Within r²SCAN, PoTe3O12 (R-3, rhombohedral) is found to have a unit-cell volume (hexagonal axes) of 577.0 Å³, a number of formula units Z of 3 and a volume per atom of 12.02 Å³.